With Stillinger-Weber (force field), we obtain for Cd3ZnSe4 (Cm) a unit cell volume of 422.1 Å³ and a number of formula units Z of 2. Calculations on KLaNbRuO6 (F-43m, #216) with SevenNet-l3i5 (machine-learned potential) yield a unit-cell volume (40 atoms) of 519.7 Å³. Calculations on Na3SiH7 (C2/m, #12) with r2SCAN yield a unit cell volume (Z = 2) of 239.4 Å³. Calculations on CdBiS2Br (C2/m, #12) with LDA yield a conventional cell volume (20 atoms) of 478.5 Å³. With r2SCAN, we obtain for Ir4Pt2AlCo5 (I4/mmm) (remark: doubtful) a unit cell volume of 317.8 Å³ and a number of atoms in the cell of 24. Calculations on ThCr2Si2-type SrCo2Si2 (I4/mmm, #139) with MACE-MPA-0 (machine-learned potential) yield a unit cell volume (10 atoms) of 168.0 Å³ and a volume per atom of 16.80 Å³. Calculations on BaRhZn2 (R3m) with PET-OMat-S (machine-learned potential) yield a cell volume (hexagonal axes, Z = 3) of 295.5 Å³. Calculations on Ca9Al (Cmcm, #63) with PBE yield a unit cell volume (40 atoms) of 1574 Å³.